## Ta6W5Sn2 (P4/mmm, #123)
r²SCAN results
volume of the conventional unit cell: 237.2 Å³
number of formula units Z: 1

## BaMgTeSe (P63mc)
r2SCAN+rVV10 results
unit cell volume: 287.1 Å³
number of formula units Z: 2

## PbMgSeTe (R3m)
PET-MAD-S 1.6 (machine-learned potential) results
cell volume (hexagonal axes): 333.1 Å³
number of formula units Z: 3
volume per atom: 27.76 Å³

## Ir2BeB2 (I4/mmm, #139)
r2SCAN+rVV10 results
volume of the unit cell: 98.90 Å³
number of formula units Z: 2

## Sr5Ge3 (I4/mcm)
r²SCAN results
unit cell volume: 1052 Å³
number of atoms in the cell: 32
volume per atom: 32.88 Å³

## Mg2CdZnTe4 (C2, #5)
GGA-PBEsol results
unit cell volume: 1029 Å³
number of atoms in the cell: 32

## CuNbTe2 (P63mc, #186)
r²SCAN results
unit cell volume (Z = 2): 186.1 Å³

## Ag3Hg2In3Te6Se2 (P1)
GGA-PBEsol results
unit-cell volume: 510.1 Å³
number of atoms in the cell: 16
volume per atom: 31.88 Å³

## CsBa2F5 (I4/mmm, #139)
r²SCAN results
volume of the conventional unit cell (16 atoms): 352.8 Å³

## Mg12Ag2AlGa (Cmmm, #65)
PET-OMat-S (machine-learned potential) results
unit cell volume: 671.3 Å³
number of formula units Z: 2
volume per atom: 20.98 Å³

## Ti7CN6 (R-3m, #166)
r²SCAN results
cell volume V (hexagonal axes): 401.9 Å³
number of atoms in the cell: 42

## Pd3Pt5 (I4/mmm)
EAM (force field) results
conventional cell volume (Z = 2): 237.1 Å³

## LaGaGe (P-6m2, #187)
GGA-PBE results
volume of the unit cell: 71.23 Å³
number of atoms in the cell: 3

## SrRu2GeAs (I4mm, #107)
vdW-DF3-opt1 results
unit-cell volume (Z = 2): 188.6 Å³
volume per atom: 18.86 Å³

## CsTbS2 (R-3m, #166)
PET-OMat-S (machine-learned potential) results
conventional cell volume (hexagonal axes, 12 atoms): 356.4 Å³

## Hf3Se3S2Te (P1, #1)
rev-vdW-DF2 results
unit cell volume (9 atoms): 230.0 Å³
volume per atom: 25.56 Å³